At the r2SCAN+rVV10 level, a Tl (0001)/hexagonal BN (0001) stack (remark: this method failed a lab check: work of separation) shows an ideal work of separation (W_sep) of 0.303 J m-2.
At the r2SCAN+rVV10 level, a FeSi (110)/t-HfO2 (100) stack shows an ideal work of separation (W_sep) of 1.56 J m-2, a shortest nearest-neighbor distance across the interface of 1.71 Å and a dipole-induced potential shift at the interface of 2.14 eV.
At the r2SCAN+rVV10 level, a cubic CdS (110)/t-HfO2 (100) stack shows an ideal work of separation (W_sep) of 0.67 J m-2, a shortest nearest-neighbor distance across the interface of 2.23 Å and a dipole-induced potential shift at the interface of 1.13 eV.
According to r2SCAN+rVV10, a rhombohedral Ga2O3 (0001)/ZnGeO3 (0001) stack has an ideal work of separation (W_sep) of 2.09 J m-2, a shortest nearest-neighbor distance across the interface of 2.14 Å and a dipole-induced potential shift at the interface of 0.608 eV.
According to r2SCAN+rVV10, Pd(001) on NaCl(001) (rock salt structure) (remark: this method failed a lab check: a work of adhesion's change between two substrates) has a separation work of 0.63 J m-2, a work of adhesion (capped at twice the metal surface energy) of 0.63 J m-2 and an equilibrium wetting angle θ_eq of 134 °.
At the r2SCAN+rVV10 level, the CoAl (110)/W5Si3-type W5Si3 (101) interface shows a separation work of 3.99 J m-2, a work of adhesion (capped at twice the metal surface energy) of 3.99 J m-2, an equilibrium wetting angle θ_eq of 61 ° and an equilibrium interfacial distance d_0 of 1.89 Å.
At the r2SCAN+rVV10 level, an YCu5 (10-10)/orthorhombic perovskite BaTiO3 (100) stack (remark: this method failed a lab check: work of separation) shows an ideal work of separation (W_sep) of 2.54 J m-2.
At the r2SCAN+rVV10 level, a Zn (0001)/Cu (111) stack shows an ideal work of separation (W_sep) of 2.25 J m-2, a shortest nearest-neighbor distance across the interface of 2.40 Å and a work function of the film minus that of the substrate of -0.712 eV.